First-principles data

With r2SCAN, we obtain for Rh6BSb2 in C2/m a width of the hyperbolic frequency range of 0.00 eV and an average imaginary part of the interband relative permittivity (800–2500 nm) of 34.